First-principles data

We ran DFT (r2SCAN) on PbHfGeO5 (space group C2/c) and found that its electron occupation of the 6s subshell per lead atom is 1.9, its barycentre of the filled part of the Pb 6s band referenced to the valence band edge Ev is -5.30 eV, its electron occupation of the 6p subshell per lead atom is 0.8, its barycentre of the filled part of the Pb 6p band referenced to the valence band edge Ev is -3.24 eV, its electron occupation of the 5d subshell per hafnium atom is 1.7 and its barycentre of the filled part of the Hf 5d band referenced to the valence band edge Ev is -3.66 eV.
When Hf2SSe5Sn (space group No. 8) (+2% uniaxial strain along [010]) is calculated with vdW-DF2, the computed band gap is 0.0 eV.